Computed values

crystal & symmetry & case & method & remark & result \\
\hline
Cs₃SiS₃ & C2/m & - & r²SCAN+rVV10 & - & number of electrons in occupied 5p states per Cs atom 6.0; occupied Cs 5p band centre relative to the VBM -8.38 eV; number of electrons in occupied 3p states per Si atom 2.3; number of electrons in occupied 3p states per S atom 5.1; occupied S 3p band centre relative to the VBM -1.68 eV \\
Ag3BiCd2O6 & C2/m & interstitial H, in equilibrium with the phases into which the crystal would decompose & r²SCAN with HSE06 band edges & further charges may be stable & E_form (E_F at midgap) 0.33 eV \\
Ba₂Ir₀.₇₃₃Sn₀.₂₆₇O₄ & I4/mmm & random substitutional alloy & DFT-r2SCAN & - & average magnitude of the local Ir spin moment (atomic spheres) 0.45 Bohr magnetons; average magnitude of the local O spin moment (atomic spheres) 0.06 Bohr magnetons \\
Nb₄O₁₁ & P1 & - & DFT-r2SCAN & - & B_0 129 GPa \\
Ru4Si3 & Pnma & - & DFT-r2SCAN & - & magnetic moment per atom 0.00 μB per atom \\
Sc₂GeSi & Amm2 & spin-orbit: if heavy & DFT-r2SCAN & - & r2SCAN resistivity of a square wire of width 8 nm at room temperature, including any spin-orbit correction 14.6 μΩ·cm \\
Ca₂CoRu₃B₄ (calcium cobalt ruthenium boride) & P4̄m2 & - & DFT-r2SCAN & - & single-crystal elastic constant C11 233 GPa; single-crystal elastic constant C12 85.7 GPa; single-crystal elastic constant C13 39.4 GPa; single-crystal elastic constant C33 131 GPa; single-crystal elastic constant C44 20.7 GPa; single-crystal elastic constant C66 118 GPa \\
Al₂MgSiN₄ & Pmn2₁ & - & DFT-r2SCAN & - & shear modulus μ 123 GPa; E 306 GPa \\
intermetallic LaAu₂Bi & Fm3̄m & - & r²SCAN+rVV10 & metallic, and in good metals electrons carry most of the heat & ratio of bulk modulus to shear modulus 5.25; longitudinal sound velocity 2.93 km/s; shear wave velocity 1.14 km/s; mean sound velocity v_m 1.29 km/s; Debye characteristic temperature 133 K; κ_L,min 0.35 W/(m·K) \\
CrSbS3 & Pnma & - & r²SCAN+rVV10 & - & N_v at room temperature 1.1e+19 per cm³; separation of the two highest valence bands in the VBM spin channel 0.10 eV; absolute energy difference between the majority- and minority-spin VBMs 0.42 eV \\
HfTiMnIr & F-43m & - & DFT-r2SCAN & - & average volume per atom 15.2 Å³ per atom \\
film of a-Al₀.₆Hf₀.₄O₁.₄₆N₀.₁₆ on 4H-SiC & - & - & r²SCAN with hybrid band edges & a learned potential made the glass; this method failed a lab check: barrier for electrons & ΔE_c (Al₀.₆Hf₀.₄O₁.₄₆N₀.₁₆ relative to 4H-SiC) 0.923 eV \\